Calculated properties

Formula, Symmetry, Method, Result
RhPd₃As₂, No. 72, r²SCAN, colour parameter L* 75; redness (a*) 1; color parameter b* 2; C*ab 2
Sc₂Mg₂Cu₂AuZn, No. 115, r²SCAN, elastic constant C11 156 GPa; elastic constant C12 34.6 GPa; elastic constant C13 72.4 GPa; elastic constant C33 119 GPa; elastic constant C44 61.7 GPa; elastic constant C66 23.6 GPa
Ag2InBS4, I-4, AM05, computed smallest valence-to-conduction band gap at the same k-point 1.326 eV
Sr₃Pd₆PtB₂, No. 166, r²SCAN, colour parameter L* 77; redness (a*) 0.00; color parameter b* 2; C*ab 2
Mg₃ZnS₂Te₂, No. 5, PBEsol, static dielectric constant 8.5
Ti₃Ta₂Nb₃, No. 71, r²SCAN, shear modulus μ 19.4 GPa; Young modulus 55.4 GPa; Poisson coefficient 0.43; ρ 9.14 g cm⁻³; hydrostatic bulk modulus 131 GPa; A^U 1.0
Ca₂Rh₃IrGe₄, No. 115, r²SCAN, calcium electric field gradient (Vzz) -2.11 ×10²¹ V/m²; EFG asymmetry parameter η at the Ca site 0.11; abs(CQ) for Ca 2.08 MHz; frequency of the uppermost Ca NQR line 0.445 MHz
La₈Co₃Rh, No. 8, r²SCAN, average QTAIM atomic volume of La 36.0 Å^3; average QTAIM atomic volume of Co 26.1 Å^3; average QTAIM atomic volume of Rh 32.3 Å^3